HSEsol gives orthorhombic CoMn (Pmma, #51) ((001) plane strained biaxially by -0.5%) a lowest zone-center optical phonon frequency (negative if imaginary) of 168.4 cm^-1. PBEsol gives tetragonal TaZrSi (I4/mmm, #139) (+3% shear deformation between [001] and [100]) a lowest zone-center optical phonon frequency (negative if imaginary) of 134.7 cm^-1.